First-principles data

With r²SCAN+D3(BJ), we obtain for Hf4S5ClSe2 [Cm] (close pair) an energy change ΔE on forming the pair from isolated defects of 0.002 eV.